Calculated properties

Within DFT (LDA), CSi3 in P-4m2, tetragonal is found to have a cell volume V of 57.54 Å³ and a number of formula units Z of 1. Within GFN1-xTB (tight binding), SnSi3 in P3m1, trigonal is found to have a cell volume V of 387.6 Å³ and a number of formula units Z of 4. Within r2SCAN+rVV10, Ca4SnTe5 in I4/mmm is found to have a cell volume V of 640.8 Å³ and a number of atoms in the cell of 20. Within PET-OMat-S (machine-learned potential), La2FeSnO6 in R-3, rhombohedral (remark: not the ground state) is found to have a cell volume V (hexagonal axes) of 407.5 Å³ and a number of formula units Z of 3. ZrNbCN in P4/mmm, tetragonal was studied in PET-OMat-S (machine-learned potential), where its cell volume V (Z = 1) equals 47.66 Å³. Within hybrid DFT (HSE06), yttrium indate in R-3, rhombohedral is found to have a cell volume V (hexagonal axes) of 407.1 Å³ and a number of formula units Z of 6. Y17Mg11Pt8 in Pmmm was studied in DFT (r2SCAN), where its cell volume V equals 906.8 Å³ and its number of formula units Z equals 1. InGaAlP3 in P3m1, trigonal was studied in PET-MAD-S 1.6 (machine-learned potential), where its cell volume V (Z = 1) equals 132.6 Å³. Cr3Ni in Pm-3n, cubic was studied in DFT (r2SCAN), where its cell volume V equals 97.44 Å³ and its number of atoms in the cell equals 8. Within DFT (r2SCAN), ErFe3B2 in P6/mmm, hexagonal is found to have a cell volume V (Z = 1) of 69.12 Å³. Within GAM, tritin tetranitride in Pnma, orthorhombic is found to have a cell volume V of 384.9 Å³, a number of formula units Z of 4 and a volume per atom of 13.75 Å³. Mn5AlSi4 in P4/mmm was studied in DFT (r2SCAN), where its cell volume V (Z = 1) equals 116.4 Å³.